| Formula | Space group | Case | Method | Calculated band gap [eV] | experiment |
|---|---|---|---|---|---|
| LaBiSe3 | No. 63 | - | r2SCAN+rVV10 | 1.1 | - |
| Rb2Na2GeS4 | No. 15 | - | hybrid DFT (HSE06) | 3.5 | - |
| NiRuPt14 | No. 38 | - | hybrid DFT (HSE06) | 0.0 | - |
| Cs2TcIBr5 | No. 107 | - | hybrid DFT (HSE06) | 2.4 | - |
| CuAgAl2Se2Te2 | No. 1 | - | HISS | 2.6 | - |
| K2NaSbSeS3 | No. 62 | - | DD-r2SCANH with spin-orbit coupling | 3.6 | - |
| SrHgGa2Cl8 | No. 148 | - | r2SCAN+rVV10 | 2.9 | - |
| Ti2Rh | No. 139 | ε_biax = -3.6% in the (001) plane, all other strains zero | HISS | 0.0 | unstrained Ti2Rh (phase not stated): band gap 0 eV (a metal, no gap) |
| Am2TaVO6 | P21/c | - | hybrid DFT (HSE06) | 0.2 | - |
| RaO | No. 216 | - | hybrid DFT (HSE06) | 2.6 | - |
| Rb2CdGeSe4 | I-4 | - | GW (G₀W₀@r2SCAN) | 3.0 | - |
| anti-B-sesquioxide-type Mg3N2 | - | - | hybrid DFT (HSE06) | 2.7 | Mg3N2 (anti-bixbyite, Ia-3): band gap 2.8 eV |
| ScAgSe2 | No. 164 | 1 GPa | DFT (PBEsol) | 0.3 | - |
| NaCuCdS2 | P3m1 | at 4.5 GPa | DSH | 2.2 | - |
| Ba3ZnSb2O9 | P63/mmc | - | DFT (r2SCAN) | 3.1 | - |
| ZnPdAu6 | No. 139 | fixed CdPdAu6 cell | HSEsol | 0.0 | - |
| Ni2PbGa2 | No. 194 | fixed Pt2PbGa2 cell | DFT (PBEsol) | 0.0 | - |
| NaNbO2F2 | P21/c | - | hybrid DFT (HSE06) | 5.0 | - |
| TaMnGaC | No. 164 | - | DFT (r2SCAN) | 0.0 | - |
| Ni3Cd2Al2 | I4/mmm | - | DFT (r2SCAN) | 0.0 | - |
| YAlO3 | Pnma | - | hybrid DFT (HSE06) | 7.4 | - |
| BaLa2PdO5 | No. 127 | - | GW (G₀W₀@r2SCAN) | 4.3 | - |
| CuPdP2O7 | No. 5 | - | hybrid DFT (HSE06) | 3.2 | - |
| CaS2 | No. 140 | - | DFT (r2SCAN) | 1.5 | - |